| Crystal | Space group | System | Theory | Remark | Result |
|---|---|---|---|---|---|
| Zr3Ni6Ga2 | Im-3m | - | DFT (r2SCAN) | - | compression modulus 162 GPa |
| SnMgCu2Se4 | P-42m | T = 300 K | DFT (r2SCAN) | - | cutoff frequency for 50% of the phonon heat transport in 100 nm grains 46 cm⁻¹; cutoff frequency for 90% of the phonon heat transport in 100 nm grains 84 cm⁻¹ |
| Ag6Mo10O33 | P-1 | - | DFT (r2SCAN) | - | elastic constant C44 9.1 GPa; elastic constant C55 17.2 GPa; elastic constant C66 15.2 GPa; elastic constant C14 1.4 GPa; elastic constant C15 4.2 GPa; elastic constant C16 4.1 GPa |
| GaLa2KO5 | I4/mcm | - | DFT (r2SCAN) | - | first-neighbor distance r(Ga–O) 1.85 Å; first-neighbor distance r(La–O) 2.36 Å; first-neighbor distance r(K–O) 2.82 Å |
| La8Sb3Te4S | R-3m | - | r2SCAN+rVV10 | - | electric field gradient (EFG) V_zz at antimony nuclei -1.32 ×10²¹ V/m²; asymmetry parameter of the electric field gradient at Sb 0.67; magnitude of C_Q(Sb) 17.4 MHz; highest NQR transition frequency for Sb 4.85 MHz; electric field gradient (EFG) V_zz at sulfur nuclei 0.46 ×10²¹ V/m²; asymmetry parameter of the electric field gradient at S 0.00 |
| Pd2HfY | P4/mmm | - | DFT (r2SCAN) | - | N(E_F) with SOC 0.82 per eV per atom |
| FeLiF6 | P42nm | - | r2SCAN+U | - | hydrostatic pressure coefficient of the energy gap -2.7 meV/GPa; calculated derivative of the band gap with respect to ln V 0.08 eV; calculated change in the smallest direct energy gap per unit volumetric strain 0.82 eV; logarithmic volume derivative of the magnetic moment 0.06; modulus of hydrostatic compression 28.9 GPa |
| NbWMn2 | Fm-3m | - | MACE-MPA-0 (machine-learned potential) | - | compression modulus 263 GPa |
| ZnCdMg6O8 | P4/mmm | - | DFT (r2SCAN) | - | strain ε of the best symmetry-retaining coincidence lattice with Ge(001) 7.1 %; minimum coincidence cell area A_min on Ge(001) (misfit ≤ 2%) 145 Å²; ε_misfit for the best simple lattice match to Ge(001) without symmetry breaking 7.1 %; ε_misfit on Ge(001) (best simple lattice match) 7.1 % |
| KIrHCl6 | P1 | - | r2SCAN+rVV10 | - | hole mass 17° off the a-axis 2.3 mₑ; hole effective mass m_h* at 16° to the [110] axis 3.4 mₑ; hole effective mass at 5° from the normal to the ab plane 12 mₑ |
| HfB12 | Fm-3m | (110) facet, outermost layer HfB2, subsurface 5 B and, on the other side, outermost layer 5 B, subsurface 5 B | DFT (r2SCAN) | - | averaged surface energy E_surf 2.80 J m-2; directionally averaged mean tensile surface stress f 1.6 N/m |
| FeN | F-43m | at 600 K | DFT (r2SCAN) | These force constants put the top of the spectrum at 581 cm⁻¹, where frozen waves give 616, so the fit is doubtful | cutoff frequency for 50% of the phonon heat transport in 100 nm grains 131 cm⁻¹; cutoff frequency for 90% of the phonon heat transport in 100 nm grains 205 cm⁻¹ |
| In3Ga5Sb8 | P3m1 | - | r2SCAN+rVV10 | - | calculated band gap 0.00 eV |
| SnSiSe3 | P21/c | - | r2SCAN+rVV10 | - | E_above_hull 10 meV atom⁻¹; atomization energy per atom 3.76 eV per atom; density ρ 4.63 g/cm^3; E_form (SOC) -0.478 eV per atom |
| film of InGaO3(0001) on GeS(100) | - | - | r2SCAN+rVV10 with HSE06 band edges | - | E_v(InGaO3) - E_v(GeS) -3.35 eV; E_c(InGaO3) - E_c(GeS) -1.74 eV |
| RbUOsO6 | Imma | - | r2SCAN shifted to the HSE06 gap | - | long-wavelength index of refraction 2.57; ε_inf 6.58; real refractive index (589 nm) 3.96; Δn(λ → ∞) 0.761; birefringence value (Δn) at λ = 589 nm 3.147; direct absorption edge (α = 1 μm⁻¹) 1.94 eV |
| SiNO glass (atomic ratio Si:N:O = 40:40:20) | - | substitutional bromine impurity at the nitrogen site, site-averaged | DFT (r2SCAN) | the same calculation in HSE06 failed its lab check in oxides; a learned potential made the glass | (2+/+) CTL above the VBM 0.82 eV; (+/0) CTL above the VBM 0.21 eV; (0/-) CTL above the VBM 2.88 eV; (2+/0) CTL above the VBM 0.51 eV |
| Al2La2Se | C2/m | - | HISS | - | volume per atom 26.7 Å3/atom |
| In4GeS4 | Pa-3 | T = 600 K | DFT (r2SCAN) | - | median phonon MFP for thermal transport 120 nm; median group speed of heat-conducting phonon modes 2.0 km s⁻¹; median τ_ph (heat carriers) 46 ps |
| InNi3 | P63/mmc | (10-10) facet, spin-unpolarized | r2SCAN+rVV10 | - | specific surface energy 1.74 J m-2 |
| SrO2 | C2/c | strontium-site vacancy, chemical potential limit: equilibrium with host decomposition phases | r2SCAN with HSE06 band edges | further charges may be stable | defect formation energy ΔH_D,q (q = 0, E_F = E_V) 2.43 eV; defect formation energy ΔH_D,q (q = -1, E_F = E_V) 3.66 eV; defect formation energy ΔH_D,q (q = -2, E_F = E_V) 5.20 eV |
| V2MnBaLi2O8 | P-3 | - | r2SCAN+U | - | electron effective mass 9.60 mₑ |
| NbIr5 | Cmmm | - | DFT (r2SCAN) | - | interband ε_2 at 0.5 eV 113; interband ε_2 at 0.75 eV 89; interband ε_2 at 1 eV 69; interband ε_2 at 1.25 eV 50; interband ε_2 at 1.5 eV 43; interband ε_2 at 2 eV 40 |
| BiAgF4 | I41/amd | (110) facet, outermost layer 2 F, subsurface AgBi, from the bulk band edges | hybrid DFT (HSE06) | - | surface ionization potential 6.87 eV |
| NiRu2Mo | P4/mmm | - | DFT (r2SCAN) | - | density ρ 11.16 g/cm^3; mean distance to the closest neighbouring atom 2.640 Å; lattice parameter along the a axis 3.811 Å; lattice parameter c 3.654 Å; average distance from the Mo site to its 12 nearest neighbors 2.658 Å |
| ScHfIr6 | P4/mmm | - | DFT (r2SCAN) | metallic, and in good metals electrons carry most of the heat | bulk/shear modulus ratio 1.92; speed of sound (longitudinal) 5.04 km s⁻¹; transverse wave speed c_T 2.79 km s⁻¹; mean sound velocity v_m 3.11 km s⁻¹; Debye temperature 374 K; κ_min 0.96 W/m·K |
| AlScCaSiO6 | C2 | - | DFT (r2SCAN) | - | hydrostatic pressure coefficient of the energy gap 19.6 meV/GPa; calculated derivative of the band gap with respect to ln V -2.20 eV; calculated change in the smallest direct energy gap per unit volumetric strain -2.62 eV; modulus of hydrostatic compression 112 GPa |
| Au5Sr | P6/mmm | - | DFT (r2SCAN) | - | bare plasma frequency ω_pl 6.20 eV; rms band velocity at the Fermi level 9.79 ×10⁵ m/s; figure of merit ρ_0λ 13.3 ×10⁻¹⁶ Ω m²; ħω_p,min 5.12 eV; highest plasma frequency ω_p in any direction 7.94 eV; ρλ product along the best axis 8.96 ×10⁻¹⁶ Ω m² |
| columbite-type V2NiO6 | - | - | r2SCAN+U | - | calculated minimum direct band gap 2.31 eV |
| Zr4AlC2P | P-6m2 | - | DFT (r2SCAN) | - | mean atoms-in-molecules (AIM) basin volume for Zr 13.6 Å^3; mean atoms-in-molecules (AIM) basin volume for Al 26.6 Å^3; mean atoms-in-molecules (AIM) basin volume for C 15.2 Å^3; mean atoms-in-molecules (AIM) basin volume for P 21.7 Å^3 |
| BiCa2K2As | P4mm | +1.5% biaxial strain parallel to (001) | DFT (PBEsol) | - | energy relative to the unstrained structure 1.555 meV atom⁻¹; average in-plane stress (σ_xx + σ_yy)/2 (tensile > 0) 0.452 GPa |
| Sr2Ge2Sb | P4/mbm | - | r2SCAN+rVV10 | - | volume per atom 27.6 Å3/atom |